DFT results

Task: estimate the r²SCAN result for SrIrPdGaSn (space group No. 129) (remark: metallic, and in good metals electrons carry most of the heat).
Answer: bulk over shear modulus 2.62, longitudinal sound speed 3.98 km/s, transverse sound speed 2.00 km/s, mean sound speed 2.24 km/s, Debye temperature 242 K and minimum lattice thermal conductivity 0.58 W/(m K)

Q: What does r²SCAN give for the (100) surface plane of Y6Ag5Au (space group No. 65) (terminated by Y6Ag5Au over Y6Ag5Au)?
A: The outer atoms move out from slab middle (Y) is 0.01 Å and the outer atoms move out from slab middle (Au) is -0.33 Å.